{"compound": "H3OBr", "system": "neutral v_{Br} center in a sheet, 35-atom cell", "method": "HISS", "remark": "doubtful", "ionisation energy [eV]": 4.5}
{"compound": "TlCdSbCl6", "space_group": "P312", "system": "(11-20) surface, 10.2 Å film", "method": "GGA-PBEsol", "surface ionisation energy [eV]": 6.7}